| Compound | Space group | Method | Remark | Result |
|---|---|---|---|---|
| Ga3AsTe2Se | Cm, #8 | HSE06 + spin-orbit coupling | - | thermoelectric power of the undoped crystal along its lowest-resistivity direction at 900 K -151 uV/K; intrinsic thermopower along the second most conductive direction at 900 K -652 uV/K; thermopower S at 900 K (undoped, direction of third-highest electrical conductivity) -668 uV/K |
| PtSnS4 | P2/m | r2SCAN + spin-orbit coupling | The undoped crystal's own electrons and holes change the coefficient by 10 μV/K or more up to 10¹⁸ per cm³ at 900 K, and the second set's often at heavier doping and lower temperature too. Those values hang on the gap, and on giving electrons and holes the same relaxation time. r2SCAN usually makes a gap too narrow. HSE06 gives these bands a gap of 1.82 eV | thermoelectric power of the undoped crystal along its lowest-resistivity direction at 600 K 242 uV/K; thermoelectric power of the undoped crystal along its lowest-resistivity direction at 900 K 90 uV/K; intrinsic thermopower along the second most conductive direction at 600 K -468 uV/K; intrinsic thermopower along the second most conductive direction at 900 K -188 uV/K; thermopower S at 600 K (undoped, direction of third-highest electrical conductivity) -786 uV/K; thermopower S at 900 K (undoped, direction of third-highest electrical conductivity) -533 uV/K |
| NaCd4P3 | R-3m, #166 | r2SCAN + spin-orbit coupling | The undoped crystal's own electrons and holes change the coefficient by 10 μV/K or more up to 10¹⁸ per cm³ at 600 K and up to 10¹⁹ at 900 K, and the second set's often at heavier doping and lower temperature too. Those values, of which some even have their sign reversed, hang on the gap, and on giving electrons and holes the same relaxation time. r2SCAN usually makes a gap too narrow. HSE06 gives these bands a gap of 0.65 eV | Seebeck tensor component Saa at 300 K without doping -481 uV/K; Seebeck tensor component Saa at 600 K without doping -243 uV/K; Seebeck tensor component Saa at 900 K without doping -185 uV/K; undoped c-axis Seebeck coefficient at 300 K -491 uV/K; undoped c-axis Seebeck coefficient at 600 K -224 uV/K; undoped c-axis Seebeck coefficient at 900 K -122 uV/K |
| GaAlSb2 | R3m, #160 | HSE06 + spin-orbit coupling | - | Seebeck tensor component Saa at 600 K without doping -445 uV/K; Seebeck tensor component Saa at 900 K without doping -292 uV/K; undoped c-axis Seebeck coefficient at 600 K -199 uV/K; undoped c-axis Seebeck coefficient at 900 K -125 uV/K |
| Cd2Sn2SbP3 | C2 | r2SCAN + spin-orbit coupling | The undoped crystal's own electrons and holes change the coefficient by 10 μV/K or more up to 10¹⁸ per cm³ at 600 K and up to 10¹⁹ at 900 K, and the second set's often at heavier doping and lower temperature too. Those values, of which some even have their sign reversed, hang on the gap, and on giving electrons and holes the same relaxation time. r2SCAN usually makes a gap too narrow. HSE06 gives these bands a gap of 0.79 eV | thermoelectric power of the undoped crystal along its lowest-resistivity direction at 300 K -496 uV/K; thermoelectric power of the undoped crystal along its lowest-resistivity direction at 600 K -261 uV/K; thermoelectric power of the undoped crystal along its lowest-resistivity direction at 900 K -166 uV/K; intrinsic thermopower along the second most conductive direction at 300 K -565 uV/K; intrinsic thermopower along the second most conductive direction at 600 K -272 uV/K; intrinsic thermopower along the second most conductive direction at 900 K -175 uV/K |
| CdZnTeSe | Cc, #9 | r2SCAN + spin-orbit coupling | - | thermoelectric power of the undoped crystal along its lowest-resistivity direction at 600 K -593 uV/K; thermoelectric power of the undoped crystal along its lowest-resistivity direction at 900 K -419 uV/K; intrinsic thermopower along the second most conductive direction at 600 K -754 uV/K; intrinsic thermopower along the second most conductive direction at 900 K -492 uV/K; thermopower S at 600 K (undoped, direction of third-highest electrical conductivity) -814 uV/K; thermopower S at 900 K (undoped, direction of third-highest electrical conductivity) -522 uV/K |
| MgHgS2 | P-4m2, #115 | r2SCAN + spin-orbit coupling | - | intrinsic Seebeck coefficient at 900 K -594 uV/K |
| HfPtGe | Pnma, #62 | r2SCAN + spin-orbit coupling | The undoped crystal's own electrons and holes change the coefficient by 10 μV/K or more up to 10²⁰ per cm³ at 300 K, up to 10²¹ at 600 K and up to 10²¹ at 900 K, and the second set's often at heavier doping and lower temperature too. Those values, of which some even have their sign reversed, hang on the overlap, and on giving electrons and holes the same relaxation time. HSE06 gives these bands no gap | Seebeck tensor component Saa at 300 K without doping 24 uV/K; Seebeck tensor component Saa at 600 K without doping 50 uV/K; Seebeck tensor component Saa at 900 K without doping 46 uV/K; intrinsic Seebeck coefficient along the b axis at 300 K -40 uV/K; intrinsic Seebeck coefficient along the b axis at 600 K -48 uV/K; intrinsic Seebeck coefficient along the b axis at 900 K -47 uV/K |